DFT results

(1 2 1)-oriented orthorhombic AlCr4B4 surface in Immm by r²SCAN -> surface energy 2.61 J/m^2
W2C in P-31m, (21-31) surface by r²SCAN -> surface energy 2.97 J/m^2
(3 1 0)-oriented orthorhombic Al9Mn3Y2 surface in Cmcm by r²SCAN -> surface energy 1.56 J/m^2
(10-10)-oriented rhombohedral OsPtP8F24 surface in R3m by r2SCAN+rVV10 -> surface energy 0.11 J/m^2